First-principles data

open-framework silicon (Si24) [Cmcm, No. 63], substitutional aluminum dopant, Wyckoff site 8f, x = 0, y = 0.43, z = 0.16; r2SCAN with HSE06 band edges; (0/-1) level's depth below the conduction band minimum: 1.00 eV [experimental value: Si (Fd-3m): defect level above the valence band = 68.5 meV (for Al, acceptor, ionization energy)]
W-Ni-Rh compound WNi2Rh3 [Cmmm, No. 65]; r²SCAN; electron occupation of the 5d subshell per tungsten atom: 4.8; EF-referenced center of mass of the occupied W 5d partial DOS: -3.78 eV; electron occupation of the 3d subshell per nickel atom: 8.7; EF-referenced center of mass of the occupied Ni 3d partial DOS: -2.09 eV; electron occupation of the 4d subshell per rhodium atom: 8.3; EF-referenced center of mass of the occupied Rh 4d partial DOS: -3.24 eV
Li2UBr6 [C2/m]; r2SCAN+U; u_rms(Li) along a at 298 K: 0.243 Å; b-axis RMS displacement of Li at 298 K: 0.232 Å; u_rms,∥c(Li, 298 K): 0.194 Å; u_rms(U) along a at 298 K: 0.158 Å; b-axis RMS displacement of U at 298 K: 0.127 Å; u_rms,∥c(U, 298 K): 0.118 Å
Ca-Mg-In compound CaMgIn [Pnma, No. 62], (001) surface, 13.1 Å slab; MACE-MPA-0 (machine-learned potential); surface energy σ: 0.7 J/m²
Zr-Ag compound Zr3Ag [Pm-3n, No. 223]; r²SCAN; D(EF): 1.26 per eV per atom
cesium silver telluride (Cs3AgTe) [P63/m, No. 176], uniaxially strained by -1.5% along [0001], zero transverse strain; LDA; elastic strain energy: 1.192 meV/atom; uniaxial tensile stress (negative in compression): -0.601 GPa
SrLaGaO4 (strontium lanthanum gallate) [I4mm, No. 107], substitutional lithium impurity at the strontium site; DD-RSH-CAM (remark: further charges may be stable); (+1/0) level relative to the valence band maximum: 1.28 eV; (+1/0) level's depth below the conduction band minimum: 4.64 eV; (0/-1) level relative to the valence band maximum: 2.01 eV; (0/-1) level's depth below the conduction band minimum: 3.91 eV
tetragonal KN3(101)/TiO2(100) [P42/mnm] interface; r2SCAN+rVV10 with HSE06 band edges; valence band offset (KN3 relative to TiO2): 1.02 eV; conduction band offset (KN3 relative to TiO2): 3.17 eV
La-Cu-In compound La3Cu2In3 [Cmcm, No. 63]; r²SCAN; density ρ: 7.05 g cm⁻³; energy relative to the most stable decomposition products: 42 meV/atom; cohesive energy: 3.82 eV atom⁻¹; electronic density of states at the Fermi level N(EF): 0.85 per eV per atom
barium copper iron oxide (BaCuFeO3) [Pna21, No. 33]; r2SCAN+U; ΔHf: -1.8 eV atom⁻¹
Ca-Zn-Ga compound Ca3Zn2Ga [P4/mmm, No. 123], +0.5% isotropic strain within the (100) plane; HSE; lowest zone-center optical phonon frequency (negative if imaginary): 79.69 1/cm
Y3NpH8 [Pm-3m]; GGA-PBEsol (remark: not the ground state); K0: 87 GPa
2H-aluminum phosphide, free carriers (electrons); r2SCAN with spin–orbit coupling; maximum S²σ/τ at 300 K: 32 ×10¹⁰ W/(m K² s); maximum S²σ/τ at 600 K: 90 ×10¹⁰ W/(m K² s); maximum S²σ/τ at 900 K: 150 ×10¹⁰ W/(m K² s)
ordered CuGa0.5Al0.5Te2 [I-4, No. 82], aluminum vacancy defect, optimal growth conditions for forming the defect; r2SCAN+rVV10 with HSE06 band edges; defect formation energy ΔHD,q (q = 0, EF = EV): 2.10 eV; defect formation energy ΔHD,q (q = -1, EF = EV): 2.16 eV; defect formation energy ΔHD,q (q = -2, EF = EV): 2.55 eV; defect formation energy ΔHD,q (q = -3, EF = EV): 3.28 eV
plumboselite (Pb3O2(SeO3)), hole carriers; HSE06 with spin–orbit coupling; thermoelectric power (TEP) at 600 K with doping of 1e+18 per cubic centimetre: 700 μV K⁻¹; thermoelectric power (TEP) at 600 K with doping of 1e+19 per cubic centimetre: 502 μV K⁻¹; thermoelectric power (TEP) at 600 K with doping of 1e+20 per cubic centimetre: 306 μV K⁻¹; thermoelectric power (TEP) at 600 K with doping of 1e+21 per cubic centimetre: 128 μV K⁻¹
Y-Ni-Al compound Y2Ni2Al [Cmmm, No. 65]; r²SCAN; ε2^inter(3 eV): 11; ε2^inter(5 eV): 5.5